## AgZrY [Cmcm]
DFT-r2SCAN results
volume of the conventional unit cell: 285.0 Å³
number of formula units Z: 4

## AlLaN2 [Pbca]
DFT-HSE06 results
volume of the conventional unit cell (32 atoms): 475.5 Å³

## SnNiTh [F-43m]
DFT-r2SCAN results
volume of the conventional unit cell: 282.5 Å³
number of formula units Z: 4

## PdInAu [F-43m]
DFT-PBEsol results
volume of the conventional unit cell (12 atoms): 243.9 Å³

## Ta2HfC2 [Immm]
DFT-r2SCAN results
volume of the conventional unit cell: 136.9 Å³
number of atoms in the cell: 10

## A15 AuTa3
vdW-DF-cx results
volume of the conventional unit cell (8 atoms): 140.1 Å³

## PbCa2O4 [Pbam]
DFT-HSE06 results
volume of the conventional unit cell (14 atoms): 192.5 Å³

## Al4SnC4 [P63mc]
r2SCAN+rVV10 results
volume of the conventional unit cell: 223.6 Å³
number of atoms in the cell: 18

## NbTa2CN2 [P-6m2]
DFT-PBEsol results
volume of the conventional unit cell (6 atoms): 64.99 Å³

## B2O3 [Cc]
DFT-r2SCAN results
volume of the conventional unit cell: 141.6 Å³
number of atoms in the cell: 20
volume per atom: 7.080 Å³

## GaInSrO4 [Imma]
DFT-HSE06 results
volume of the conventional unit cell: 386.7 Å³
number of atoms in the cell: 28
volume per atom: 13.81 Å³

## Sn2Ti2Th2O3 [I4/mmm]
DFT-r2SCAN results
volume of the conventional unit cell: 332.6 Å³
number of atoms in the cell: 18

## BiCsTe2 [R-3m]
r2SCAN+rVV10 results
volume of the conventional unit cell (hexagonal axes, 12 atoms): 484.7 Å³

## KBiTe2 [R-3m]
DFT-PBEsol results
volume of the conventional unit cell (hexagonal axes, 12 atoms): 432.1 Å³

## Ti3Ir [Immm]
MACE-MPA-0 (machine-learned potential) results
volume of the conventional unit cell (8 atoms): 125.5 Å³

## Al4GaFe7 [P-3m1]
DFT-r2SCAN results
volume of the conventional unit cell (Z = 1): 150.6 Å³
volume per atom: 12.55 Å³

## WKTe2 [P-1]
r2SCAN+rVV10 results
volume of the conventional unit cell (Z = 4): 429.0 Å³

## orthorhombic Al6Mn
PET-OMAD-S (machine-learned potential) results
volume of the conventional unit cell (Z = 4): 419.6 Å³
volume per atom: 14.99 Å³

## AlB2-type HfB2 [P6/mmm]
DFT-r2SCAN results
volume of the conventional unit cell: 29.57 Å³
number of formula units Z: 1

## NiAs-type FeTe
DFT-PBE results
volume of the conventional unit cell: 74.25 Å³
number of atoms in the cell: 4

## Ba2TiSnO6 [P4/mmm]
PET-OMat-S (machine-learned potential) results
volume of the conventional unit cell: 139.1 Å³
number of atoms in the cell: 10

## MgCd2Mn3Te6 [P4/mmm]
MACE-MPA-0 (machine-learned potential) results
volume of the conventional unit cell: 317.6 Å³
number of formula units Z: 1

## Pb2Mn11As6 [P-3m1]
DFT-r2SCAN results
volume of the conventional unit cell: 367.5 Å³
number of atoms in the cell: 19
volume per atom: 19.34 Å³

## B2CTe [P3m1]
rev-vdW-DF2 results
volume of the conventional unit cell: 50.95 Å³
number of formula units Z: 1